formula; symmetry; theory; remark; result
Mg2In3Bi4; C2/m, #12; r2SCAN+rVV10; elastically unstable; elastic constant (C46) 5.6 GPa
GaAlN2; P3m1, #156; r2SCAN meta-GGA; -; "elastic constant (C11) 385 GPa; elastic constant (C12) 136 GPa; elastic constant (C13) 98.9 GPa; elastic constant (C33) 405 GPa; elastic constant (C44) 106 GPa; elastic constant (C14) -2.0 GPa"
HoFe2Ge2; I4/mmm; r2SCAN meta-GGA; -; "elastic constant (C11) 173 GPa; elastic constant (C12) 98.7 GPa; elastic constant (C13) 74.9 GPa; elastic constant (C33) 199 GPa; elastic constant (C44) 57.0 GPa; elastic constant (C66) 85.4 GPa"
Y5SnTe4; I4/m, #87; r2SCAN+rVV10; -; "elastic constant (C11) 140 GPa; elastic constant (C12) 36.2 GPa; elastic constant (C13) 16.7 GPa; elastic constant (C33) 167 GPa; elastic constant (C44) 20.0 GPa; elastic constant (C66) 37.0 GPa"